Simulation summary

With GGA-PBEsol, we obtain for MgPtIn4 [I4/mcm] a volume of the conventional unit cell (24 atoms) of 520.6 Å³.
With HSE06+D3(BJ), we obtain for ZrTi3Te8 [R-3m] a volume of the conventional unit cell (hexagonal axes, 36 atoms) of 948.3 Å³.
With SevenNet-l3i5 (machine-learned potential), we obtain for YMoN₃ [Pmc2₁] a volume of the conventional unit cell (10 atoms) of 134.8 Å³.
Calculations on Zn₈PtTe₇ [F4̄3m] with r²SCAN yield a volume of the conventional unit cell of 1772 Å³ and a number of formula units Z of 4.
With DFT-LDA, we obtain for CsRbNbI₆ [F4̄3m] a volume of the conventional unit cell of 1348 Å³ and a number of formula units Z of 4.
With optB86b-vdW, we obtain for Ge₄As₃ [R3̄m] a volume of the conventional unit cell (hexagonal axes, 21 atoms) of 426.9 Å³.
Calculations on alpha-tellurium dioxide [P4₁2₁2] with r²SCAN+rVV10 yield a volume of the conventional unit cell of 174.8 Å³ and a number of formula units Z of 4.
Calculations on Tl₂GeF₄ [Fmm2] with r²SCAN yield a volume of the conventional unit cell of 635.3 Å³ and a number of atoms in the cell of 28.
Calculations on Li₃BO₃ (lithium orthoborate) [P1̄] with r²SCAN yield a volume of the conventional unit cell of 129.4 Å³, a number of formula units Z of 2 and a volume per atom of 9.240 Å³.
Calculations on C5H6OS [P21/c] with r²SCAN+rVV10 yield a volume of the conventional unit cell of 523.1 Å³, a number of atoms in the cell of 52 and a volume per atom of 10.06 Å³.
With r²SCAN, we obtain for ordered SnS₀.₄Te₀.₆ [Cm] a volume of the conventional unit cell of 589.0 Å³ and a number of atoms in the cell of 20.
Calculations on NiCu [P6̄m2] with GGA-PBEsol yield a volume of the conventional unit cell (Z = 1) of 21.59 Å³.